{"formula": "O9 Sc2 Te3", "sg": "P21/c", "xc": "DFT-HSE06", "electronic permittivity": 3.78, "refractive index": 1.95, "birefringence": 0.071, "reflectance below the gap": 0.103, "electronic polarisability [Å³ per formula unit]": 24.4}
{"formula": "Ca1 Cl6 Mn1", "sg": "C2", "xc": "r2SCAN+U+rVV10", "energy above hull [meV/atom]": 42, "density [g/cm³]": 2.47}
{"formula": "Cd1 Co2 F6", "sg": "P-31m", "xc": "r2SCAN+U", "largest spin moment within a sphere [μB]": 2.65}
{"formula": "Co2 Ir3 Rh3", "sg": "Immm", "xc": "DFT-r2SCAN", "electrons per atom (filled shells, Co 3d)": 7.6, "band centre from the Fermi level (filled shells, Co 3d) [eV]": -2.88, "electrons per atom (filled shells, Rh 4d)": 8.2, "band centre from the Fermi level (filled shells, Rh 4d) [eV]": -3.34, "electrons per atom (filled shells, Ir 5d)": 7.9, "band centre from the Fermi level (filled shells, Ir 5d) [eV]": -3.64}
{"formula": "Hf3 N1 Pd1", "sg": "Cmcm", "xc": "DFT-r2SCAN", "volume [Å³/atom]": 16.4}
{"formula": "(110) Mn1 V3 surface", "sg": "Fm-3m", "case": "film thickness 8.2 Å", "xc": "MVS", "computed band gap [eV]": 0.00}
{"formula": "hafnon (HfSiO4)", "case": "pair made of Ti incorporated on the Hf sublattice and a Si vacancy", "xc": "DFT-HSE06", "remark": "Ti_Hf–v_Si can rearrange into a lower defect", "metastable transition level above valence band (-1/-2) [eV]": 3.19, "metastable transition level below conduction band (-1/-2) [eV]": 4.05, "metastable transition level above valence band (-2/-3) [eV]": 2.63, "metastable transition level below conduction band (-2/-3) [eV]": 4.61}
{"formula": "BaMgRhIn3", "sg": "Pmma", "xc": "DFT-r2SCAN", "width of hyperbolic range [eV]": 0.00, "mean interband ε2 from 800 to 2500 nm": 30}
{"formula": "Fe1 Mo1 Te2", "sg": "P3m1", "xc": "r2SCAN+rVV10", "volume [Å³/atom]": 23.2}
{"formula": "NbMnNi6", "sg": "P4/mmm", "xc": "DFT-r2SCAN", "permittivity at 633 nm (ε1)": 1.3, "permittivity at 633 nm (ε2)": 35}
{"formula": "Pt1 Rh4 Si2", "sg": "R-3m", "xc": "DFT-HSE06", "lowest optical phonon at the zone centre (negative if imaginary) [cm⁻¹]": 125.4}
{"formula": "Au1 Sn1 Sr1", "sg": "P-6m2", "case": "119Sn Mössbauer spectrum", "xc": "DFT-r2SCAN", "isomer shift against CaSnO3 or SnO2 (Sn) [mm/s]": 1.98, "quadrupole splitting (Sn) [mm/s]": -1.12, "field gradient Vzz (Sn) [×10²¹ V/m²]": 13.5, "field gradient's asymmetry (Sn)": 0.00}
{"formula": "ZnAlON", "sg": "Pmc21", "case": "neutral N vacancy, N-rich", "xc": "DFT-r2SCAN", "unrelaxed formation energy [eV]": 4.54}
{"formula": "Ag3 Cu1 F8", "sg": "R-3m", "case": "T = 300 K", "xc": "DFT-r2SCAN", "median free path (heat carriers) [nm]": 8.8, "median speed (heat carriers) [km/s]": 2.0, "median lifetime (heat carriers) [ps]": 3.9}
{"formula": "Sr3AlN3", "sg": "P63/m", "xc": "DFT-r2SCAN", "elastic constant (C11) [GPa]": 103, "elastic constant (C12) [GPa]": 26.3, "elastic constant (C13) [GPa]": 46.5, "elastic constant (C33) [GPa]": 133, "elastic constant (C44) [GPa]": 38.4}
{"formula": "Ir4 Pt1 Sc5", "sg": "P4/mmm", "xc": "DFT-r2SCAN", "resistivity times mean free path along worst axis [×10⁻¹⁶ Ω m²]": 33.3}